CaCu2F6 (space group C2/m)
functional: DFT-r2SCAN
unit-cell volume: 242.3 Å³
number of atoms in the cell: 18

KCuS (space group Pnma)
functional: DFT-r2SCAN
conventional cell volume: 352.8 Å³
number of atoms in the cell: 12

ZnCu₂SnTe₃Se (space group Cm)
functional: DFT-HSE06
unit-cell volume: 440.5 Å³
number of formula units Z: 2

LiLuScTaO₆ (space group Pc)
functional: DFT-r2SCAN
cell volume V: 243.4 Å³
number of formula units Z: 2
volume per atom: 12.17 Å³

BaSrPH (space group P63mc)
functional: DFT-r2SCAN
cell volume (8 atoms): 231.4 Å³
volume per atom: 28.92 Å³

AgWO₃ (space group Pm-3m)
functional: DFT-r2SCAN
unit cell volume: 59.15 Å³
number of formula units Z: 1

RbIn4I5 (space group I4/m)
functional: DFT-PBEsol
cell volume V: 824.0 Å³
number of formula units Z: 2

CeCo₂Al₃ (space group P6/mmm)
functional: SevenNet-0 (machine-learned potential)
volume of the unit cell: 95.47 Å³
number of atoms in the cell: 6

Cr₂Ir₂C (space group R-3m)
functional: DFT-r2SCAN
conventional cell volume (hexagonal axes, 15 atoms): 170.4 Å³
volume per atom: 11.36 Å³

CsGeSbI₆ (space group P312)
functional: DFT (LDA)
remark: doubtful: it relaxed to a cell whose proportions differ from the given one's by over 8%
unit-cell volume: 398.3 Å³
number of atoms in the cell: 9
volume per atom: 44.26 Å³

Y2Pt5Bi (space group P-3m1)
functional: DFT-r2SCAN
cell volume V (8 atoms): 163.0 Å³

TaZrC (space group P3m1)
functional: DFT-HSE06
volume of the unit cell (3 atoms): 45.67 Å³
volume per atom: 15.22 Å³

Ba₂Ti₂O₅ (space group P4/mmm)
functional: DFT-PBEsol
conventional cell volume: 125.8 Å³
number of atoms in the cell: 9

BaThN2 (space group P63/mmc)
functional: DFT-r2SCAN
volume of the conventional unit cell (Z = 2): 157.1 Å³

cesium trifluorostannate (CsSnF₃) (space group R3m)
functional: HSE06+D3
unit cell volume (hexagonal axes): 335.4 Å³
number of formula units Z: 3

HfZrO4 (space group Pc)
functional: DFT-PBE
volume of the conventional unit cell: 142.5 Å³
number of atoms in the cell: 12
volume per atom: 11.88 Å³

B1 potassium bromide
functional: PET-OMat-S+D3(BJ) (machine-learned potential)
cell volume (8 atoms): 283.6 Å³

InGaSSe (space group R3m)
functional: optB88-vdW
volume of the unit cell (hexagonal axes, 12 atoms): 316.5 Å³
volume per atom: 26.38 Å³

TaMo₄ (space group I4/mmm)
functional: HSE12s
unit cell volume (10 atoms): 158.2 Å³

NaCl-type tin(II) selenide
functional: PET-MAD-S 1.6 (machine-learned potential)
volume of the unit cell (Z = 4): 219.2 Å³
volume per atom: 27.40 Å³

V₂GeC (space group P6₃/mmc)
functional: DFT-r2SCAN
volume of the unit cell: 93.84 Å³
number of formula units Z: 2

Nb₂Ni₇ (space group C2/m)
functional: SevenNet-l3i5 (machine-learned potential)
unit cell volume: 219.0 Å³
number of formula units Z: 2
volume per atom: 12.17 Å³

CsCu₂Cl₃ (space group Cmcm)
functional: r2SCAN+rVV10
unit cell volume (Z = 4): 586.8 Å³
volume per atom: 24.45 Å³

Mg₂Pd₂Pt₄B (space group I4/mmm)
functional: DFT-PBEsol
conventional cell volume (Z = 2): 258.9 Å³
volume per atom: 14.38 Å³

Pb₂GeSiO₆ (space group Pmn2₁)
functional: DFT-r2SCAN
volume of the unit cell: 315.4 Å³
number of formula units Z: 2

YTiRuO₆ (space group P2/c)
functional: DFT-HSE06
unit cell volume (Z = 2): 217.4 Å³

Sr₂LaY₂Se₄I₂ (space group P3m1)
functional: r2SCAN+rVV10
unit cell volume (Z = 1): 333.4 Å³

TiZnAl2 (space group P4/mmm)
functional: DFT-r2SCAN
cell volume V: 60.16 Å³
number of formula units Z: 1

AgLaPt (space group P4/nmm)
functional: DFT-PBEsol
volume of the unit cell: 131.1 Å³
number of atoms in the cell: 6
volume per atom: 21.85 Å³

TiMoRu₃Ir₃ (space group P4mm)
functional: PET-OMat-S (machine-learned potential)
volume of the unit cell (Z = 1): 115.7 Å³

Sc3AlN4 (space group R-3m)
functional: MACE-MPA-0 (machine-learned potential)
unit cell volume (hexagonal axes): 257.9 Å³
number of atoms in the cell: 24

TaAuZn2 (space group Fm-3m)
functional: WC
volume of the unit cell (16 atoms): 246.6 Å³
volume per atom: 15.41 Å³